Rb2YScS4 [P-3m1] by PBEsol → unit cell volume (8 atoms) 199.1 Å³, volume per atom 24.89 Å³
rutile PdO2 by CHGNet 0.3.0 (machine-learned potential) → unit cell volume 67.73 Å³, number of atoms in the cell 6